{"formula": "Ba3OS2", "sg": "P-3m1", "case": "(10-11) surface, ending in half a plane of O over Ba", "xc": "r2SCAN+rVV10", "occupied surface-state energy referenced to the valence band top [eV]": 0.30, "azimuthally averaged tensile surface stress [N/m]": -0.7}
{"formula": "LiTl3Th2Te6", "sg": "C2/m", "xc": "r2SCAN+rVV10", "Te 5s electron count per atom (filled states)": 1.7, "occupied Te 5s band centre relative to the VBM [eV]": -10.60, "Te 5p electron count per atom (filled states)": 4.5, "occupied Te 5p band centre relative to the VBM [eV]": -2.11}